Computed values

Calculations on AgIn₂SbTe₂ [I-4m2, tetragonal] with a search for surface states (r2SCAN) (remark: a narrow gap among heavy atoms, without spin-orbit coupling) yield a calculated energy depth to which empty surface states extend into the bandgap of 0.00 eV, a calculated band gap narrowing due to occupied surface states of 0.00 eV and a calculated combined extension of occupied and unoccupied surface states into the gap of 0.00 eV.